Q: What does r²SCAN give for wolframite-type indium orthoniobate?
A: The one-dimensional √⟨u²⟩ for O at 0 K is 5.5 pm, the one-dimensional √⟨u²⟩ for O at room temperature is 8.0 pm, the one-dimensional √⟨u²⟩ for Nb at 0 K is 3.3 pm, the one-dimensional √⟨u²⟩ for Nb at room temperature is 6.5 pm, the one-dimensional √⟨u²⟩ for In at 0 K is 3.3 pm and the one-dimensional √⟨u²⟩ for In at room temperature is 6.9 pm.

Task: estimate the r²SCAN result for NiAs-type barium monoxide.
Answer: one-dimensional √⟨u²⟩ for O at 0 K 7.1 pm, one-dimensional √⟨u²⟩ for O at room temperature 12.1 pm, one-dimensional √⟨u²⟩ for Ba at 0 K 3.8 pm and one-dimensional √⟨u²⟩ for Ba at room temperature 9.5 pm

Task: estimate the r²SCAN result for LiInS2 (lithium indium sulfide) [Pna21].
Answer: one-dimensional √⟨u²⟩ for Li at 0 K 9.2 pm, one-dimensional √⟨u²⟩ for Li at room temperature 14.4 pm, one-dimensional √⟨u²⟩ for S at 0 K 5.5 pm, one-dimensional √⟨u²⟩ for S at room temperature 11.3 pm, one-dimensional √⟨u²⟩ for In at 0 K 4.2 pm and one-dimensional √⟨u²⟩ for In at room temperature 11.2 pm

Q: What does r²SCAN give for Ba2ZnTeO6 [Fm-3m]?
A: The one-dimensional √⟨u²⟩ for O at 0 K is 5.9 pm, the one-dimensional √⟨u²⟩ for O at room temperature is 8.7 pm, the one-dimensional √⟨u²⟩ for Zn at 0 K is 4.3 pm, the one-dimensional √⟨u²⟩ for Zn at room temperature is 8.2 pm, the one-dimensional √⟨u²⟩ for Te at 0 K is 2.7 pm and the one-dimensional √⟨u²⟩ for Te at room temperature is 5.4 pm.

Q: What does r²SCAN give for LaRhO3 (lanthanum rhodium oxide) [Pnma]?
A: The one-dimensional √⟨u²⟩ for O at 0 K is 5.6 pm, the one-dimensional √⟨u²⟩ for O at room temperature is 8.3 pm, the one-dimensional √⟨u²⟩ for Rh at 0 K is 3.0 pm, the one-dimensional √⟨u²⟩ for Rh at room temperature is 5.7 pm, the one-dimensional √⟨u²⟩ for La at 0 K is 3.3 pm and the one-dimensional √⟨u²⟩ for La at room temperature is 7.3 pm.